{"compound": "NaTl4Br3I2", "space_group": "C2/m, No. 12", "method": "rev-vdW-DF2", "ΔHf [eV per atom]": -1.1}
{"compound": "Cs2ZrBr5I", "space_group": "I4mm, No. 107", "system": "+1.6% (100) biaxial strain, out-of-plane dimension fixed", "method": "DFT-HSE06", "calculated minimum direct energy gap [eV]": 3.444}